Compound	Space group	Functional	Total magnetic moment [μB per formula unit]
Ca2ReCrO6	Fm-3m	PBE+U	1.0
Fe2MnPd	Fm-3m	r2SCAN meta-GGA	10.16